DFT results

r2SCAN+U run on Sr3MnSi2O8 (space group #164) finished: heat of formation = -3.2 eV/atom
r²SCAN run on MgHf3Mn2 (space group #123) finished: heat of formation = 0.0 eV/atom